Compound & Space group & System & Theory & Remark & Result \\
\hline
monoclinic Ca$_{6}$O$_{5}$F & C2/m, monoclinic & - & DFT (r2SCAN) & - & imaginary part of the interband dielectric function at 3 eV 0.07; imaginary part of the interband dielectric function at 5 eV 0.06 \\
orthorhombic La$_{3}$NTe & Pnma, orthorhombic & - & r2SCAN+rVV10 & - & volume 26.6 Å³/atom \\
CsLiSrCl4 & P21/m & - & r2SCAN+rVV10 & - & n(Cs 5p) per atom summed over filled states 6.0; barycentre of the filled part of the Cs 5p band referenced to the valence band edge E$_{v}$ -6.00 eV; n(Cl 3p) per atom summed over filled states 5.8; barycentre of the filled part of the Cl 3p band referenced to the valence band edge E$_{v}$ -1.08 eV \\
tetragonal LuCo$_{2}$Ge$_{2}$ & I4/mmm, tetragonal & uniaxially strained by +3% along [001], zero transverse strain & HISS & - & lowest ω$_{opt}$(Γ) (< 0 if imaginary) 100.7 cm-1 \\
monoclinic PuVF$_{6}$ & C2/m, monoclinic & - & r2SCAN+U & - & V–F nearest-neighbor distance 1.94 angstrom; Pu–F nearest-neighbor distance 2.28 angstrom \\
tetragonal VAlGe & P4/nmm, tetragonal & - & DFT (r2SCAN) & - & real part of the dielectric function at 633 nm 11; imaginary dielectric function ε$_{2}$(633 nm) 19 \\
monoclinic CoNpI$_{6}$ & C2/m, monoclinic & - & r2SCAN+U+rVV10 shifted to the HSE06 gap & - & calculated absorption onset relative to the band gap 0.13 eV; photon energy hν at the 10 per micron onset of direct absorption 2.83 eV; direct absorption coefficient at 589 nm 1.7 per μm; ideal solar cell efficiency for a 0.5 μm thick absorber with direct absorption only 19.0 % \\
MnRuP & Pnma & - & DFT (r2SCAN) & - & plasma energy ħω_p 0.38 eV; root mean square (RMS) electron velocity on the Fermi surface 1.56 ×10⁵ m/s; interconnect figure of merit ρλ 600 ×10⁻¹⁶ Ω m²; ω$_{p}$,min 0.25 eV; largest intraband plasma frequency 0.44 eV; resistivity–mean free path product along the best axis 467 ×10⁻¹⁶ Ω m² \\
CaGa3 & Pm-3m & - & DFT (LDA) & - & electronic density of states near the Fermi level (within about 0.2 eV) 0.393 states/eV per atom; avg. Fermi velocity v$_{F}$ 9.781 10⁵ m/s; VRH shear modulus G 39.45 GPa; Hill-averaged Young's modulus 95.85 GPa; C11 103.2 GPa; C12 32.39 GPa \\
ScN(100) with a Ni$_{2}$B(101) overlayer & - & - & r2SCAN+rVV10 & - & shortest nearest-neighbour distance across the interface 1.95 angstrom; interface dipole Δ 1.59 eV \\
tetragonal Mg$_{2}$NbIr$_{5}$B$_{2}$ & P4/mbm, tetragonal & - & DFT (r2SCAN) & - & plasma energy ħω_p 3.52 eV; root mean square (RMS) electron velocity on the Fermi surface 4.62 ×10⁵ m/s; interconnect figure of merit ρλ 22.0 ×10⁻¹⁶ Ω m²; ω$_{p}$,min 2.96 eV; largest intraband plasma frequency 4.42 eV; resistivity–mean free path product along the best axis 12.6 ×10⁻¹⁶ Ω m² \\
hexagonal La$_{2}$Ni$_{3}$Ga & P6$_{3}$/mmc, hexagonal & - & DFT (r2SCAN) & - & logarithmic derivative of the magnetic moment with respect to volume 3.64; bulk modulus 84.1 GPa \\
trigonal lead(II) perrhenate & P31m, trigonal & - & r2SCAN shifted to the HSE06 gap & - & RI at 589 nm (polarization ⊥ c) 2.14; n$_{c}$(589 nm) 2.09 \\
Y3AuGe3 & C2/m & - & DFT (r2SCAN) & - & 46 component of the elastic stiffness tensor in Voigt notation 2.6 GPa \\
monoclinic Ba$_{2}$GeTe$_{2}$S$_{2}$ & P2$_{1}$/m, monoclinic & valence-band holes & r2SCAN with spin–orbit coupling & The undoped crystal's own electrons and holes change the coefficient by 10 μV/K or more up to 10¹⁸ per cm³ at 900 K, and the second set's often at heavier doping and lower temperature too. Those values hang on the gap, and on giving electrons and holes the same relaxation time. r2SCAN usually makes a gap too narrow. HSE06 gives these bands a gap of 1.49 eV & Seebeck coefficient S at T = 900 K and doping concentration 1e+18 cm⁻³ 574 uV/K; Seebeck coefficient S at T = 900 K and doping concentration 1e+19 cm⁻³ 400 uV/K; Seebeck coefficient S at T = 900 K and doping concentration 1e+20 cm⁻³ 212 uV/K; Seebeck coefficient S at T = 900 K and doping concentration 1e+21 cm⁻³ 69 uV/K \\
monoclinic SrY$_{5}$Se$_{6}$ & C2/m, monoclinic & - & r2SCAN+rVV10 & - & imaginary part of the interband dielectric function at 0.5 eV 50; imaginary part of the interband dielectric function at 0.75 eV 10; imaginary part of the interband dielectric function at 1 eV 4.0; imaginary part of the interband dielectric function at 1.25 eV 2.4; imaginary part of the interband dielectric function at 1.5 eV 1.8; imaginary part of the interband dielectric function at 2 eV 1.3 \\
TiNb12In3 & Pmmm & - & DFT (r2SCAN) & - & unscreened Drude plasma energy 2.85 eV; unscreened plasma energy (minimum over polarisation directions) 2.76 eV; lowest-energy plasmon 18.93 eV; plasmonic quality factor −ε$_{1}$/ε$_{2}$ at 633 nm 0.15; total solar absorptance of an opaque surface 36 %; visible light transmittance of a 10 nm film 18 % \\
cubic ScMgAgAl & F$\bar{4}$3m, cubic & - & DFT (r2SCAN) & - & mean Bader charge on scandium atoms 1.40 e; mean Bader charge on magnesium atoms 1.55 e; mean Bader charge on silver atoms -1.58 e; mean Bader charge on aluminum atoms -1.37 e \\
Si(111) with a MgF$_{2}$(110) overlayer, coincidence cell 3 & - & - & r2SCAN+rVV10 with HSE06 band edges & - & VBO (MgF$_{2}$ − Si) -6.41 eV; CBO (MgF$_{2}$ − Si) 2.11 eV \\
hexagonal TiTaInC & P$\bar{6}$m2, hexagonal & - & DFT (r2SCAN) & - & Ti 3d PDOS at E$_{F}$ (states/eV/Ti atom) 0.71; Ta 5d PDOS at E$_{F}$ (states/eV/Ta atom) 0.48; In 5s PDOS at E$_{F}$ (states/eV/In atom) 0.010; In 5p PDOS at E$_{F}$ (states/eV/In atom) 0.11; C 2p PDOS at E$_{F}$ (states/eV/C atom) 0.030 \\
MgSb4Te7 & P-3m1 & at 300 K & r2SCAN+rVV10 & - & lattice thermal conductivity (κ$_{l}$) along [100] 1.7 W/m·K; lattice thermal conductivity κ$_{l}$ in the b direction 1.7 W/m·K \\
monoclinic Sr$_{4}$RhAg$_{2}$ & C2/m, monoclinic & - & DFT (r2SCAN) & - & formation energy per atom -0.21 eV per atom \\
rhombohedral MgZn$_{2}$IrO$_{6}$ & R3, rhombohedral & - & DFT (r2SCAN) & - & bulk modulus B 169 GPa \\
haydeeite (Cu$_{3}$Mg(OH)$_{6}$Cl$_{2}$) & - & - & B3LYP & - & calculated band gap E$_{g}$ 3.61 eV \\